Simulation summary

InTa3B in Pm-3m; DFT-LDA; lowest zone-center optical phonon frequency (negative if imaginary) 96.75 cm⁻¹
CuNi2Ru3 in P3m1; vdW-DF (remark: doubtful: it includes the strain energy of another functional's geometry); ΔH_f 0.17 eV/atom
BaMgAg2In2 in P-3m1; r²SCAN; hyperbolic window width 0.62 eV; mean ε2 over 800–2500 nm (interband only, no Drude term) 23
amorphous Ge28Te48Se24; r2SCAN+rVV10 (remark: a learned potential made the glass; this method failed its lab check; its conductivities tend to be low); Allen–Feldman κ at 100 K 0.122 W/(m K); Allen–Feldman κ at 150 K 0.127 W/(m K); Allen–Feldman κ at 200 K 0.129 W/(m K); Allen–Feldman κ at 250 K 0.130 W/(m K); Allen–Feldman κ at 400 K 0.131 W/(m K); Allen–Feldman κ at 500 K 0.131 W/(m K)
GaRh4Cr3 in I4/mmm; r2SCAN with spin–orbit coupling; orbital moment of Rh for c-axis magnetisation 0.007 Bohr magnetons; orbital magnetic moment of rhodium with spins along the a axis 0.007 Bohr magnetons
Ti2N2S in Cmc21; GGA-PBEsol; ε(0) 15.1
CsNa2Y2BO11P2 in Cmcm; r²SCAN; shortest B–O bond length 1.37 Å; shortest P–O bond length 1.54 Å; shortest Y–O bond length 2.25 Å; shortest Na–O bond length 2.32 Å; shortest Cs–O bond length 3.28 Å
TiV5Ru6 in Immm; r2SCAN with spin–orbit coupling; spin part of the magnetisation 0.27 T
GaFeMn2O6 in P1; r2SCAN+U and HSE06 (remark: signs depend on the cell's orientation); d31 -2.8 pC/N; d32 -0.6 pC/N; d33 -0.7 pC/N; d34 10.3 pC/N; d35 -0.8 pC/N; d36 2.4 pC/N
C30H36S4 in P-1; r2SCAN+rVV10; mean Bader atomic volume of carbon 9.9 Å3; mean Bader atomic volume of hydrogen 6.7 Å3; mean Bader atomic volume of sulfur 25.6 Å3
InAu6Sr2 in Fm-3m; HSE (remark: doubtful: it includes the strain energy of another functional's geometry); ΔH_f -0.50 eV/atom
F-43m CdSe(110) on P-4m2 InGaAs2(112) [zincblende (110)], fit 2; HSE (remark: not checked against measurements); valence band discontinuity ΔE_v (positive if higher in the film) -0.96 eV; conduction band discontinuity ΔE_c (positive if higher in the film) -0.16 eV